Computed values

Ba1 H1 Mn1 O4 Sr1 (P2_1, no. 4) by r2SCAN+rVV10 → total magnetic moment per atom 0.0 μB per atom
B2 Ni1 Y1 (Pnma, no. 62) by DFT-r2SCAN → total magnetic moment per atom 0.0 μB per atom
As1 P1 Si1 Zn1 (I2_12_12_1, no. 24) by r2SCAN+rVV10 → total magnetic moment per atom 0.0 μB per atom
Lu1 Na5 O16 W4 (C2/m, no. 12) by DFT (LDA) → total magnetic moment per atom 0.0 μB per atom
B2 Ba4 N4 O1 (C2/m, no. 12) by DFT-r2SCAN → total magnetic moment per atom 0.0 μB per atom
B2 In1 O6 Pa1 (R-3, no. 148) by DFT-r2SCAN → total magnetic moment per atom 0.0 μB per atom
Cs1 In1 Te4 Zn2 (P2, no. 3) by DFT-r2SCAN → total magnetic moment per atom 0.0 μB per atom
NH4Cl (R3m) by DFT-PBE → total magnetic moment per atom 0.0 μB per atom
LZC (P-31m, no. 162) by r2SCAN+rVV10 → total magnetic moment per atom 0.0 μB per atom
Ca2 P2 Se6 (P2_1/c, no. 14) by r2SCAN+rVV10 → total magnetic moment per atom 0.0 μB per atom
Br2 Cl2 Cu1 Ga1 (C2, no. 5) by r2SCAN+D4 → total magnetic moment per atom 0.0 μB per atom
Co1 F4 N2 O2 (Cm, no. 8) by r2SCAN+U+rVV10 → total magnetic moment per atom 0.0 μB per atom